RbNaFe2I8 (P-3) | r2SCAN+U+rVV10 | absolute local spin moment on Fe including SOC 3.81 μ_B
EuMgCdTl intermetallic (F-43m) | r2SCAN | absolute local spin moment on Eu including SOC 6.81 μ_B
lead ruthenium oxide (Pb3RuO7) (Cmmm) | r2SCAN | absolute local spin moment on Ru including SOC 0.98 μ_B
Mn2Sn(PO4)3 (R-3c) | r2SCAN+U | absolute local spin moment on Mn including SOC 3.78 μ_B | net μ_spin (SOC) 9.00 μB per formula unit
Hf2CrIr intermetallic (P4/mmm) | r2SCAN | absolute local spin moment on Cr including SOC 1.48 μ_B | net μ_spin (SOC) 1.08 μB per formula unit
U2Co2Sn intermetallic (P4/mbm) | r2SCAN | absolute local spin moment on U including SOC 1.61 μ_B | absolute local spin moment on Co including SOC 0.85 μ_B | net μ_spin (SOC) 2.55 μB per formula unit
Cs2TlNi2F7 (I4/mmm) | r2SCAN+U | absolute local spin moment on Ni including SOC 1.74 μ_B
thallium silver palladium fluoride (Tl2AgPdF6) (I4/m) | r2SCAN | absolute local spin moment on Pd including SOC 0.81 μ_B | net μ_spin (SOC) 1.00 μB per formula unit
chromium rhodium tin oxide (CrRhSnO6) (P42nm) | r2SCAN+U | absolute local spin moment on Cr including SOC 2.05 μ_B | absolute local spin moment on Rh including SOC 0.60 μ_B | net μ_spin (SOC) 1.01 μB per formula unit
thallium nickel cobalt fluoride (Tl3Ni2CoF9) (P-3m1) | r2SCAN+U | absolute local spin moment on Ni including SOC 1.75 μ_B | absolute local spin moment on Co including SOC 2.65 μ_B
rubidium calcium plutonium oxide (Rb3Ca2PuO6) (C2/m) | r2SCAN+U | absolute local spin moment on Pu including SOC 2.64 μ_B | net μ_spin (SOC) 2.84 μB per formula unit
cesium cerium thorium telluride (Cs3Ce3ThTe8) (R-3m) | r2SCAN+rVV10 | absolute local spin moment on Ce including SOC 1.03 μ_B | net μ_spin (SOC) 2.98 μB per formula unit
sodium protactinium plutonium selenide (Na3PaPu3Se8) (R-3m) | r2SCAN+rVV10 | absolute local spin moment on Pa including SOC 0.80 μ_B | absolute local spin moment on Pu including SOC 4.67 μ_B | net μ_spin (SOC) 15.50 μB per formula unit
Br2 Cl4 Pu1 Tl2 (C2/m) | r2SCAN+rVV10 | absolute local spin moment on Pu including SOC 3.68 μ_B | net μ_spin (SOC) 3.86 μB per formula unit
rubidium calcium neptunium sulfide (Rb3Ca2NpS6) (C2/m) | r2SCAN+rVV10 | absolute local spin moment on Np including SOC 2.19 μ_B | net μ_spin (SOC) 1.89 μB per formula unit
FePt2Zn intermetallic (P4/mmm) | r2SCAN | absolute local spin moment on Fe including SOC 3.34 μ_B | absolute local spin moment on Pt including SOC 0.24 μ_B | net μ_spin (SOC) 3.70 μB per formula unit
rubidium uranium tantalum sulfide (Rb2UTaS6) (R-3m) | r2SCAN+rVV10 | absolute local spin moment on U including SOC 0.97 μ_B
potassium lead neptunium selenide (K2PbNpSe4) (P2/m) | r2SCAN+rVV10 | absolute local spin moment on Np including SOC 2.92 μ_B
chromium protactinium chloride (CrPaCl6) (C2/m) | r2SCAN+U+rVV10 | absolute local spin moment on Cr including SOC 3.44 μ_B | absolute local spin moment on Pa including SOC 0.89 μ_B | net μ_spin (SOC) 4.93 μB per formula unit
Cl10 Ni15 O34 Te12 (P-1) | r2SCAN+U | absolute local spin moment on Ni including SOC 1.68 μ_B | net μ_spin (SOC) 2.00 μB per formula unit
scandium iron tin boride (Sc2Fe5SnB2) (P4/mbm) | r2SCAN | absolute local spin moment on Fe including SOC 2.26 μ_B
cesium cerium zinc telluride (CsCeZnTe3) (Cmcm) | r2SCAN+rVV10 | absolute local spin moment on Ce including SOC 1.04 μ_B
rubidium uranium chloride (RbUCl6) (R-3m) | r2SCAN+U | absolute local spin moment on U including SOC 1.02 μ_B
FeNi12Pt3 intermetallic (P4/mmm) | r2SCAN | absolute local spin moment on Fe including SOC 3.17 μ_B | absolute local spin moment on Ni including SOC 0.90 μ_B | absolute local spin moment on Pt including SOC 0.35 μ_B | net μ_spin (SOC) 14.08 μB per formula unit
radium copper vanadium fluoride (Ra2Cu2VF12) (P-1) | r2SCAN+U | absolute local spin moment on Cu including SOC 0.76 μ_B | absolute local spin moment on V including SOC 0.79 μ_B
potassium magnesium plutonium sulfide (K2MgPuS4) (P2/m) | r2SCAN | absolute local spin moment on Pu including SOC 3.80 μ_B | net μ_spin (SOC) 3.85 μB per formula unit
Mn2Pd3Pt7 intermetallic (Fmmm) | r2SCAN | absolute local spin moment on Mn including SOC 4.10 μ_B | absolute local spin moment on Pd including SOC 0.11 μ_B
Pd14PtAg intermetallic (Amm2) | r2SCAN | absolute local spin moment on Pt including SOC 0.36 μ_B | net μ_spin (SOC) 5.15 μB per formula unit
TiSnTe2 (R-3m) | r2SCAN+rVV10 | absolute local spin moment on Ti including SOC 0.37 μ_B
strontium cobalt iodide (SrCoI4) (I41/amd) | r2SCAN+U+rVV10 | absolute local spin moment on Co including SOC 2.57 μ_B
sodium lead copper bromide (NaPbCu2Br6) (C2/c) | r2SCAN+U+rVV10 | absolute local spin moment on Cu including SOC 0.26 μ_B
Co1 O9 Sb2 Sr3 (C2/m) | r2SCAN+U | absolute local spin moment on Co including SOC 2.60 μ_B